Formula & Symmetry & System & Method & Result \\
\hline
BeZnS2 & P3m1, No. 156 & +2% uniaxial strain along [0001] & GW (G0W0 from PBE) & theoretical band gap 4.27 eV \\
PbSn4Te5 & I4/mmm & - & r²SCAN+rVV10 & theoretical smallest direct gap 0.278 eV \\
TiPd2Al & Fm-3m & on the lattice of ZrPd2Al & GGA-PBEsol & theoretical band gap 0.00 eV \\
Ba4Mn2Fe2O9 & P2 & - & r2SCAN meta-GGA & theoretical least direct gap 1.12 eV \\
Ba3EuBr4F4 & P4mm & - & r2SCAN meta-GGA & density 5.42 g/cm³; energy above competing phases 12 meV/atom; cohesive energy 4.82 eV/atom \\
La4O3N2 & Cmcm, No. 63 & - & GGA-PBE & magnetic moment 0.00 μB/atom \\
ordered W0.5Mo0.5N & P3m1, No. 156 & - & r2SCAN meta-GGA & volume 11.7 Å³/atom \\
BaAl4 & I4/mmm, No. 139 & - & RPBE & volume 24.3 Å³/atom \\